Computed values

At the HSE06 hybrid DFT level, CaFe$_2$As$_2$ (space group I4/mmm) shows a calculated energy band gap of 0.07 eV.
According to r2SCAN meta-GGA, Ba2Bi2O5 (space group P21/c) (at 300 K) has a lattice heat conductivity of 1.3 W m-1 K-1, an isotopically pure lattice thermal conductivity of 1.3 W m-1 K-1, a lattice thermal conductivity at a grain size of 100 nm of 1.2 W m-1 K-1, a lattice thermal diffusivity of 0.67 mm²/s, an isochoric heat capacity per unit volume of 1.93 MJ/(m³ K) and a heat-capacity-weighted anharmonic linewidth (% of frequency) of 6.4.